{"compound": "TbOI", "space_group": "P4/nmm", "system": "temperature: 300", "method": "r2SCAN+rVV10", "maximum over directions of the lattice thermal conductivity (LTC) at 300 K using r²SCAN with a dispersion correction [W/m-K]": 10.0, "isotope-pure κph at T = 300 K, averaged over directions (BTE, r2SCAN) [W/m-K]": 6.91, "fractional four-phonon contribution to the inverse lifetime of heat-carrying phonons at 300 K from Boltzmann transport theory at the r2SCAN level [%]": 11, "phonon mean free path at 50% cumulative lattice thermal conductivity at 300 K (BTE, r2SCAN) [nm]": 22.2}
{"compound": "chalcopyrite ZnSiAs2", "space_group": "I-42d", "method": "PET-OMAD-S (machine-learned potential)", "GH [GPa]": 43.70, "aggregate Young's modulus Y (VRH) [GPa]": 108.8, "C11 [GPa]": 111.1, "C12 [GPa]": 50.94, "C13 [GPa]": 52.00, "C33 [GPa]": 108.5}
{"compound": "InBiBa2Se5", "space_group": "Cmc2_1", "method": "r2SCAN+rVV10", "ΔEf [eV atom⁻¹]": -1.5}
{"compound": "SnCuAu2", "space_group": "P4mm", "system": "(110) face, film thickness 10.1 Å", "method": "DFT (r2SCAN)", "density of states within about 0.2 eV of the Fermi energy [states/eV per atom]": 0.353}
{"compound": "SnIrLi2", "space_group": "F-43m", "method": "DFT (r2SCAN)", "ΔEf [eV atom⁻¹]": -0.4}
{"compound": "Hg2MnS3", "space_group": "I-4m2", "method": "AM05", "max. atomic spin moment ms [Bohr magnetons]": 4.208}
{"compound": "K3B6O10Cl", "space_group": "R3m", "method": "DFT (r2SCAN)", "ΔEf [eV atom⁻¹]": -2.6}
{"compound": "MgPd2Ag", "space_group": "I4/mmm", "method": "DFT (r2SCAN)", "ΔEf [eV atom⁻¹]": -0.4}